composition, source, Sommerfeld coefficient [mJ/(mol K²)]
"La0.8Ce0.2Pd3 (Pm-3m, AuCu3 type, fit including spin-fluctuation T^2 ln T term)", measured, 30
Na (low temperature), measured, 1.5
CePd2Si2, measured, 160
Pd0.9903Ni0.0097, measured, 11
Co, measured, 4.8
K0.9Mo6O17, measured, 3.9
LiV2O4 (spinel), measured, 420
ZrNi2Sn (Heusler), measured, 8.4
NpPd5Al2, measured, 200
"Ti0.50Nb0.50H1.94 (powder, dihydride)", measured, 3.5
"V3Si (tetragonal, transforming sample, normal state in 18 T field)", measured, 53
"Al10V (linear term fitted together with an Einstein term, below 5 K)", measured, 19
UAuPt4, measured, 720
Re, measured, 2.3
Au, measured, 0.74
Mn3AlN (polycrystal), measured, 35